Formula & Symmetry & System & Functional & Zero-point vibrational energy calculated with HSE06 [meV per atom] & Vibrational entropy at 298 K (HSE06) [J/(mol K)] & HSE06 harmonic constant-volume heat capacity C$_V$ at 298 K [J/(mol K)] & O-projected mean phonon frequency ⟨ω⟩ from HSE06 [1/cm] & Average O force constant calculated with the HSE06 hybrid functional [N/m] \\
\hline
Li3 O2 & P6$_3$/mmc, #194 & element: O & harmonic phonons in HSE06 (as a correction to r2SCAN's, with PBEsol's Born charges) & 72.1 & 77.0 & 92.5 & 335 & 123 \\